| Crystal | Symmetry | Method | Remark | Total magnetic moment per formula unit [μB] |
|---|---|---|---|---|
| Co4B3 | C2/c | GGA-PBEsol | other calculations of this phase find no net moment | 0.95 |